DFT results

Crystal, Symmetry, Theory, Result
Zr3AlC2 MAX phase, No. 194, GGA-PBE, cell volume V 192.4 Å³; number of atoms in the cell 12
MoNiCu5, No. 8, PET-OMat-S (machine-learned potential), cell volume 171.9 Å³; number of atoms in the cell 14